Simulation summary

As2 Cs1 Na1 Pd1 in Cmcm
functional: r2SCAN+rVV10
mean Bader basin volume V_Bader of Cs: 35.2 Å^3
mean Bader basin volume V_Bader of Na: 10.5 Å^3
mean Bader basin volume V_Bader of Pd: 22.4 Å^3
mean Bader basin volume V_Bader of As: 32.6 Å^3

Fr1 Li1 O3 Pb1 in P21/m
functional: r2SCAN
mean Bader basin volume V_Bader of Fr: 37.8 Å^3
mean Bader basin volume V_Bader of Li: 2.9 Å^3
mean Bader basin volume V_Bader of Pb: 15.1 Å^3
mean Bader basin volume V_Bader of O: 16.6 Å^3

Al4 Cu1 Pd5 in P4/mmm
functional: r2SCAN
mean Bader basin volume V_Bader of Pd: 20.5 Å^3
mean Bader basin volume V_Bader of Cu: 11.5 Å^3
mean Bader basin volume V_Bader of Al: 6.4 Å^3

Co3OF5 in P-1
functional: r2SCAN+U
mean Bader basin volume V_Bader of Co: 8.8 Å^3
mean Bader basin volume V_Bader of O: 13.1 Å^3
mean Bader basin volume V_Bader of F: 12.4 Å^3

Hf2Rh in I4/mmm
functional: r2SCAN
mean Bader basin volume V_Bader of Hf: 16.4 Å^3
mean Bader basin volume V_Bader of Rh: 21.9 Å^3

O2 Sb2 Sr2 Te3 in C2/m
functional: r2SCAN+rVV10
mean Bader basin volume V_Bader of Sr: 18.8 Å^3
mean Bader basin volume V_Bader of Sb: 24.1 Å^3
mean Bader basin volume V_Bader of O: 15.6 Å^3
mean Bader basin volume V_Bader of Te: 41.8 Å^3

Sc3Pt in Cmcm
functional: r2SCAN
mean Bader basin volume V_Bader of Sc: 17.0 Å^3
mean Bader basin volume V_Bader of Pt: 36.2 Å^3

Ca2 P2 Pd1 in C2/m
functional: r2SCAN
mean Bader basin volume V_Bader of Ca: 13.7 Å^3
mean Bader basin volume V_Bader of Pd: 23.2 Å^3
mean Bader basin volume V_Bader of P: 25.9 Å^3